First-principles data

Sc6AgTe2 (space group P-62m) | r2SCAN+rVV10 | unit cell volume: 201.5 Å³ | number of atoms in the cell: 9 | volume per atom: 22.39 Å³
TiMo2CN2 (space group P3m1) | BEEF-vdW | volume of the unit cell: 61.39 Å³ | number of atoms in the cell: 6
Au2AlBSe4 (space group I-4) | r2SCAN-L | unit cell volume (16 atoms): 349.6 Å³ | volume per atom: 21.85 Å³
Cd2Zn2SeTe3 (space group R3m) | PET-OMAD-S (machine-learned potential) | conventional cell volume (hexagonal axes, 24 atoms): 710.5 Å³
CdZn2S2Se (space group F222) | PET-OMat-S (machine-learned potential) | volume of the unit cell: 557.6 Å³ | number of atoms in the cell: 24 | volume per atom: 23.23 Å³
SrAg5 (space group P6/mmm) | DFT-PBE | unit cell volume (Z = 1): 133.9 Å³
LuSc3N4 (space group R-3m) | DFT (r2SCAN) | unit cell volume (hexagonal axes): 284.4 Å³ | number of formula units Z: 3 | volume per atom: 11.85 Å³
La2Pd4Pt2In (space group C2/m) | DFT (r2SCAN) | unit-cell volume: 360.7 Å³ | number of atoms in the cell: 18
LaCuOTe (space group P4/nmm) | DFT-PBEsol | unit cell volume (8 atoms): 156.9 Å³ | volume per atom: 19.61 Å³
AuTe2I (space group Pmma) | DFT-PBEsol | unit cell volume: 239.1 Å³ | number of formula units Z: 2 | volume per atom: 29.89 Å³
NbW (space group Cmmm) | DFT (r2SCAN) | unit-cell volume (4 atoms): 66.92 Å³
Ca6Bi3Br2Cl (space group P31m) | PET-OMAD-S (machine-learned potential) | volume of the conventional unit cell: 424.1 Å³ | number of formula units Z: 1 | volume per atom: 35.34 Å³
Ca2Fe3Sb(PO4)6 (space group R3) | r2SCAN+U | conventional cell volume (hexagonal axes, Z = 3): 1396 Å³
Ba6NiRh (space group R-3) | DFT (r2SCAN) | volume of the unit cell (hexagonal axes): 1139 Å³ | number of atoms in the cell: 24
AgCu2PTe4 (space group I-42m) | N12 | conventional cell volume (Z = 2): 424.6 Å³
Y3Si4 (space group Immm) | DFT (r2SCAN) | conventional cell volume (14 atoms): 286.9 Å³